First-principles data

At the r2SCAN+rVV10 level, Tl4RhSbCl12 (P4/mmm) shows a Sb quadrupolar coupling constant C_Q (absolute value) of 42.1 MHz and a highest zero-field quadrupole resonance frequency of the Sb nuclei of 12.6 MHz.